{"compound": "SrCaPdSi3", "space_group": "Fmmm, no. 69", "method": "r2SCAN", "interband ε2 (0.5 eV)": 45, "interband ε2 (0.75 eV)": 26, "interband ε2 (1 eV)": 10, "interband ε2 (1.25 eV)": 8.1, "interband ε2 (1.5 eV)": 10, "interband ε2 (2 eV)": 11}
{"compound": "CdSn2O2Cl2", "space_group": "C2/m, no. 12", "method": "rev-vdW-DF2", "theoretical band gap [eV]": 2.03}
{"compound": "TlPt2Se3", "space_group": "P-3m1, no. 164", "method": "r2SCAN", "shear modulus [GPa]": 19, "Young's modulus [GPa]": 47}
{"compound": "La2Cu3Si3", "space_group": "Amm2, no. 38", "method": "r2SCAN", "mean Bader charge (La) [e]": 1.52, "mean Bader charge (Cu) [e]": -0.38, "mean Bader charge (Si) [e]": -0.64}
{"compound": "Ti2WIn", "space_group": "P4/mmm, no. 123", "method": "r2SCAN", "volume [Å³ per atom]": 17.4}
{"compound": "amorphous La30.8Lu9.2O60", "method": "r2SCAN+rVV10", "remark": "a learned potential made the glass; this method failed its lab check; its conductivities tend to be low", "Allen-Feldman thermal conductivity at 300 K [W/(m K)]": 0.711, "thermal diffusivity at 300 K [mm²/s]": 0.340}
{"compound": "BaZnAsF", "space_group": "P4/nmm, no. 129", "method": "r2SCAN", "lattice thermal conductivity in its best direction at 300 K by the Boltzmann equation in r2SCAN [W/(m K)]": 4.61}
{"compound": "ZrAgSi", "space_group": "P-6m2, no. 187", "method": "r2SCAN", "plasma frequency [eV]": 2.61, "rms Fermi velocity [×10⁵ m/s]": 2.86, "resistivity times mean free path [×10⁻¹⁶ Ω m²]": 22.4, "lowest plasma frequency [eV]": 2.28, "highest plasma frequency [eV]": 3.17, "resistivity times mean free path along best axis [×10⁻¹⁶ Ω m²]": 13.5}
{"compound": "Pd7GaP2Te2", "space_group": "I4/mmm, no. 139", "method": "r2SCAN", "interband ε2 (3 eV)": 8.9, "interband ε2 (5 eV)": 4.8}
{"compound": "ReCoB", "space_group": "Pnma", "method": "r2SCAN", "mean Bader charge (Re) [e]": 0.52, "mean Bader charge (Co) [e]": -0.01, "mean Bader charge (B) [e]": -0.51}
{"compound": "ZrTiPd", "space_group": "P4/nmm, no. 129", "system": "+1.6% biaxial strain in the (001) plane", "method": "EAM (force field)", "remark": "doubtful: it relaxed to a cell whose proportions differ from the given one's by over 8%", "lowest optical phonon at the zone centre (negative if imaginary) [cm⁻¹]": 88.26}
{"compound": "beta-Ga2O3", "space_group": "C2/m", "system": "S on O's site next to S on O's site", "method": "HSE06", "remark": "S_O–S_O(+4) may not be converged; the host may rearrange around S_O–S_O(+4); shallow levels aren't counted", "highest stable charge [e]": 4}
{"compound": "CaAg", "space_group": "Cmcm", "method": "r2SCAN", "highest phonon energy [meV]": 22}
{"compound": "YBiI6", "space_group": "C2, no. 5", "method": "r2SCAN+rVV10", "elastic constant (C46) [GPa]": -0.6}
{"compound": "TaNbCr2Mo2", "space_group": "Imm2", "method": "r2SCAN", "density of states within about 0.2 eV of the Fermi level [states/eV per atom]": 0.993}
{"compound": "La3Ag6In5", "space_group": "Immm, no. 71", "method": "r2SCAN", "mean Bader basin volume (La) [Å³]": 24.1, "mean Bader basin volume (Ag) [Å³]": 23.0, "mean Bader basin volume (In) [Å³]": 24.5}
{"compound": "hexagonal Pd2Ge", "space_group": "P-62m", "method": "r2SCAN", "elastic constant (C11) [GPa]": 223, "elastic constant (C12) [GPa]": 152, "elastic constant (C13) [GPa]": 153, "elastic constant (C33) [GPa]": 172, "elastic constant (C44) [GPa]": 80.0}
{"compound": "SrNiIrAl5", "space_group": "Imm2, no. 44", "method": "r2SCAN", "quadrupole coupling size (Ni) [MHz]": 6.93, "highest NQR line (Ni) [MHz]": 3.65}
{"compound": "CaMg2(SO4)3", "space_group": "P63/m", "method": "r2SCAN", "bulk over shear modulus": 1.01, "longitudinal sound speed [km/s]": 5.64, "transverse sound speed [km/s]": 3.68, "mean sound speed [km/s]": 4.04, "Debye temperature [K]": 521, "minimum lattice thermal conductivity [W/(m K)]": 1.4}
{"compound": "C4H12O3Si", "space_group": "P21/c, no. 14", "method": "r2SCAN+rVV10 shifted to the HSE06 gap", "onset of direct absorption at 1 per μm [eV]": 7.05, "theoretical onset above band gap [eV]": 0.39, "onset of direct absorption at 10 per μm [eV]": 7.89, "direct absorption at 589 nm [per μm]": 0.00, "efficiency of an ideal solar cell 0.5 μm thick by direct absorption [%]": 0.0}
{"compound": "MgPt2Al", "space_group": "P4/mmm, no. 123", "method": "r2SCAN", "energy of formation [eV per atom]": -1.04}
{"compound": "TiMnCo", "space_group": "Imma, no. 74", "method": "r2SCAN", "permittivity at 633 nm (ε1)": -0.74, "permittivity at 633 nm (ε2)": 31}
{"compound": "Tl2Cu2SnS4", "space_group": "Ibam, no. 72", "method": "r2SCAN", "band centre from the valence band top (filled shells, Sn 5s) [eV]": -9.10, "electrons per atom (filled shells, Sn 5p)": 2.0, "electrons per atom (filled shells, S 3p)": 4.7, "band centre from the valence band top (filled shells, S 3p) [eV]": -3.44}
{"compound": "Sr2CdSb2", "space_group": "Cmc21, no. 36", "system": "+1% uniaxial strain along [001], other dimensions held", "method": "PBEsol", "theoretical smallest direct gap [eV]": 0.670}
{"compound": "Ba3Cr2WO9(11-20) surface", "space_group": "P63/mmc, no. 194", "system": "2 O termination above O, from the bulk band edges", "method": "r2SCAN+U", "surface ionization energy [eV]": 5.27}
{"compound": "K5TcO4F2", "space_group": "Amm2, no. 38", "method": "r2SCAN", "distance to the next valence band of its spin [eV]": 0.11}
{"compound": "TlMgPS4", "space_group": "P21/m, no. 11", "method": "r2SCAN shifted to the HSE06 gap", "onset of direct absorption at 1 per μm [eV]": 3.35, "theoretical onset above band gap [eV]": 0.61, "onset of direct absorption at 10 per μm [eV]": 3.85, "direct absorption at 589 nm [per μm]": 0.00, "efficiency of an ideal solar cell 0.5 μm thick by direct absorption [%]": 2.2}
{"compound": "Bi2Sb4SeTe8", "space_group": "Cm, no. 8", "method": "rev-vdW-DF2", "energy of formation [eV per atom]": -0.17}
{"compound": "BaZr4S8", "space_group": "R-3m, no. 166", "method": "r2SCAN+rVV10", "states at the Fermi level [per eV per atom]": 0.37}
{"compound": "PZT 75/25", "space_group": "Pm, no. 6", "method": "r2SCAN", "highest vibration at Γ, without the longitudinal shift [cm⁻¹]": 774, "strongest Raman line between 120 and 400 cm⁻¹ [cm⁻¹]": 146, "scattering efficiency of the strongest Raman line between 120 and 400 cm⁻¹ [10⁻⁹ per cm and steradian]": 300.4, "share of the strongest Raman line between 120 and 400 cm⁻¹ in the spectrum's area [%]": 16, "scattering efficiency of all the Raman lines between 120 and 400 cm⁻¹, longitudinal ones aside [10⁻⁹ per cm and steradian]": 1128.6}
{"compound": "WNi5Al4", "space_group": "P4/mmm, no. 123", "system": "-3% biaxial strain in the (001) plane", "method": "r2SCAN", "volume [Å³ per atom]": 11.8}
{"compound": "α-Bi(SeO3)Cl", "method": "r2SCAN shifted to the HSE06 gap", "onset of direct absorption at 1 per μm [eV]": 4.86, "theoretical onset above band gap [eV]": 0.16, "onset of direct absorption at 10 per μm [eV]": 5.12, "direct absorption at 589 nm [per μm]": 0.00, "efficiency of an ideal solar cell 0.5 μm thick by direct absorption [%]": 0.0}